Computed values

When TaRh4In3 (P4/mmm) is calculated with r2SCAN meta-GGA, the field gradient Vzz (Ta) is 7.16 ×10²¹ V/m², the field gradient's asymmetry (Ta) is 0.00, the quadrupole coupling size (Ta) is 549 MHz and the highest NQR line (Ta) is 118 MHz.
We ran r2SCAN meta-GGA on Al$_2$CrHf$_6$ (P$\bar{6}$2m) and found that its field gradient Vzz (Cr) is 4.96 ×10²¹ V/m², its field gradient's asymmetry (Cr) is 0.07, its quadrupole coupling size (Cr) is 18.0 MHz, its highest NQR line (Cr) is 9.01 MHz, its field gradient Vzz (Al) is 3.15 ×10²¹ V/m² and its field gradient's asymmetry (Al) is 0.01.
When BiTl$_8$ (I4/mmm) is calculated with r2SCAN meta-GGA, the field gradient Vzz (Bi) is -13.5 ×10²¹ V/m², the field gradient's asymmetry (Bi) is 0.00, the quadrupole coupling size (Bi) is 137 MHz and the highest NQR line (Bi) is 22.9 MHz.
When GaGeZr$_4$ (I422) is calculated with r2SCAN meta-GGA, the field gradient Vzz (Zr) is 6.06 ×10²¹ V/m², the field gradient's asymmetry (Zr) is 0.52, the quadrupole coupling size (Zr) is 25.8 MHz, the highest NQR line (Zr) is 7.38 MHz, the field gradient Vzz (Ga) is 9.83 ×10²¹ V/m² and the field gradient's asymmetry (Ga) is 0.00.
When Ca$_2$K$_3$O$_6$W (C2/m) is calculated with r²SCAN+U, the field gradient Vzz (Ca) is 3.55 ×10²¹ V/m², the field gradient's asymmetry (Ca) is 0.21, the quadrupole coupling size (Ca) is 3.50 MHz, the highest NQR line (Ca) is 0.747 MHz, the field gradient Vzz (W) is 6.15 ×10²¹ V/m² and the field gradient's asymmetry (W) is 0.34.
When ScVO4 (P2/c) is calculated with r2SCAN meta-GGA, the field gradient Vzz (Sc) is -3.81 ×10²¹ V/m², the field gradient's asymmetry (Sc) is 0.37, the quadrupole coupling size (Sc) is 20.3 MHz, the highest NQR line (Sc) is 4.28 MHz, the field gradient Vzz (V) is -6.53 ×10²¹ V/m² and the field gradient's asymmetry (V) is 0.18.
When C$_{38}$H$_{30}$N$_2$O$_2$ (P$\bar{1}$) is calculated with r²SCAN+rVV10, the field gradient Vzz (O) is -17.3 ×10²¹ V/m², the field gradient's asymmetry (O) is 0.90, the quadrupole coupling size (O) is 10.7 MHz, the highest NQR line (O) is 2.88 MHz, the field gradient Vzz (N) is -9.96 ×10²¹ V/m² and the field gradient's asymmetry (N) is 0.30.
We ran r²SCAN+rVV10 on AgBi$_3$Ca$_3$ (C2/m) and found that its field gradient Vzz (Ag) is 7.64 ×10²¹ V/m² and its field gradient's asymmetry (Ag) is 0.53.
We ran r2SCAN meta-GGA on Bi$_2$BrInO$_4$ (P4/mmm) and found that its field gradient Vzz (Bi) is -26.6 ×10²¹ V/m², its field gradient's asymmetry (Bi) is 0.00, its quadrupole coupling size (Bi) is 272 MHz, its highest NQR line (Bi) is 45.3 MHz, its field gradient Vzz (In) is -0.50 ×10²¹ V/m² and its field gradient's asymmetry (In) is 0.00.
When BaMnO2Se (Cmcm) is calculated with r2SCAN meta-GGA, the field gradient Vzz (Ba) is -9.94 ×10²¹ V/m², the field gradient's asymmetry (Ba) is 0.08, the quadrupole coupling size (Ba) is 56.7 MHz, the highest NQR line (Ba) is 28.4 MHz, the field gradient Vzz (Mn) is 10.8 ×10²¹ V/m² and the field gradient's asymmetry (Mn) is 0.04.
When FeGa$_3$Ir$_4$ (P4/mmm) is calculated with r2SCAN meta-GGA, the field gradient Vzz (Fe) is -0.59 ×10²¹ V/m² and the field gradient's asymmetry (Fe) is 0.00.
We ran r2SCAN meta-GGA on Ag$_2$F$_8$Zr (P$\bar{3}$m1) and found that its field gradient Vzz (Ag) is 25.0 ×10²¹ V/m², its field gradient's asymmetry (Ag) is 0.00, its field gradient Vzz (Zr) is 10.1 ×10²¹ V/m², its field gradient's asymmetry (Zr) is 0.00, its quadrupole coupling size (Zr) is 43.2 MHz and its highest NQR line (Zr) is 13.0 MHz.
When CuGeNb (P4/nmm) is calculated with r2SCAN meta-GGA, the field gradient Vzz (Nb) is -2.03 ×10²¹ V/m², the field gradient's asymmetry (Nb) is 0.00, the quadrupole coupling size (Nb) is 15.7 MHz, the highest NQR line (Nb) is 2.62 MHz, the field gradient Vzz (Cu) is 1.02 ×10²¹ V/m² and the field gradient's asymmetry (Cu) is 0.00.
When Cu$_2$GeMnS$_2$Te$_2$ (C2) is calculated with r2SCAN meta-GGA, the field gradient Vzz (Cu) is -2.07 ×10²¹ V/m², the field gradient's asymmetry (Cu) is 0.41, the quadrupole coupling size (Cu) is 11.0 MHz, the highest NQR line (Cu) is 5.67 MHz, the field gradient Vzz (Mn) is 3.33 ×10²¹ V/m² and the field gradient's asymmetry (Mn) is 0.67.
We ran r2SCAN meta-GGA on Ti6GeTe2 (P-62m) and found that its field gradient Vzz (Ge) is -5.73 ×10²¹ V/m², its field gradient's asymmetry (Ge) is 0.00, its quadrupole coupling size (Ge) is 27.2 MHz, its highest NQR line (Ge) is 4.53 MHz, its field gradient Vzz (Te) is -1.20 ×10²¹ V/m² and its field gradient's asymmetry (Te) is 0.00.
We ran r2SCAN meta-GGA on BaGa$_2$Ge$_2$O$_8$ (P2$_1$/c) and found that its field gradient Vzz (Ba) is 8.18 ×10²¹ V/m², its field gradient's asymmetry (Ba) is 0.57, its quadrupole coupling size (Ba) is 46.7 MHz and its highest NQR line (Ba) is 24.6 MHz.
We ran r²SCAN+U on CaCoO$_7$P$_2$ (P$\bar{1}$) and found that its field gradient Vzz (Ca) is 3.52 ×10²¹ V/m², its field gradient's asymmetry (Ca) is 0.34, its quadrupole coupling size (Ca) is 3.47 MHz, its highest NQR line (Ca) is 0.736 MHz, its field gradient Vzz (Co) is 8.85 ×10²¹ V/m² and its field gradient's asymmetry (Co) is 0.51.
When RbAgCdTe2 (I-4m2) is calculated with r²SCAN+rVV10, the field gradient Vzz (Rb) is -0.20 ×10²¹ V/m², the field gradient's asymmetry (Rb) is 0.00, the quadrupole coupling size (Rb) is 0.657 MHz, the highest NQR line (Rb) is 0.328 MHz, the field gradient Vzz (Ag) is -2.48 ×10²¹ V/m² and the field gradient's asymmetry (Ag) is 0.00.
When CsF$_6$KTh (P$\bar{3}$1c) is calculated with r2SCAN meta-GGA, the field gradient Vzz (Cs) is 2.58 ×10²¹ V/m², the field gradient's asymmetry (Cs) is 0.00, the quadrupole coupling size (Cs) is 0.214 MHz, the highest NQR line (Cs) is 0.046 MHz, the field gradient Vzz (K) is 1.50 ×10²¹ V/m² and the field gradient's asymmetry (K) is 0.00.
When PtSiSn$_2$Sr (I4mm) is calculated with r2SCAN meta-GGA, the field gradient Vzz (Sr) is 3.02 ×10²¹ V/m², the field gradient's asymmetry (Sr) is 0.00, the quadrupole coupling size (Sr) is 22.2 MHz, the highest NQR line (Sr) is 3.71 MHz, the field gradient Vzz (Sn) is 18.9 ×10²¹ V/m² and the field gradient's asymmetry (Sn) is 0.38.
We ran r2SCAN meta-GGA on Ba$_2$GaZn$_4$ (P2$_1$/m) and found that its field gradient Vzz (Ga) is 4.08 ×10²¹ V/m², its field gradient's asymmetry (Ga) is 0.43, its quadrupole coupling size (Ga) is 16.9 MHz and its highest NQR line (Ga) is 8.69 MHz.
We ran r²SCAN+U on CaMnO$_6$Te (P312) and found that its field gradient Vzz (Ca) is -1.65 ×10²¹ V/m², its field gradient's asymmetry (Ca) is 0.00, its quadrupole coupling size (Ca) is 1.63 MHz, its highest NQR line (Ca) is 0.349 MHz, its field gradient Vzz (Mn) is 0.79 ×10²¹ V/m² and its field gradient's asymmetry (Mn) is 0.00.
We ran r²SCAN+U on B$_6$Ba$_2$CoO$_{12}$ (R$\bar{3}$) and found that its field gradient Vzz (Ba) is 6.86 ×10²¹ V/m², its field gradient's asymmetry (Ba) is 0.02, its quadrupole coupling size (Ba) is 39.2 MHz, its highest NQR line (Ba) is 19.6 MHz, its field gradient Vzz (Co) is 9.01 ×10²¹ V/m² and its field gradient's asymmetry (Co) is 0.45.
We ran r2SCAN meta-GGA on PdZn$_2$Zr (P2$_1$/m) and found that its field gradient Vzz (Zr) is 3.33 ×10²¹ V/m², its field gradient's asymmetry (Zr) is 0.28, its quadrupole coupling size (Zr) is 14.2 MHz, its highest NQR line (Zr) is 4.19 MHz, its field gradient Vzz (Pd) is 6.32 ×10²¹ V/m² and its field gradient's asymmetry (Pd) is 0.68.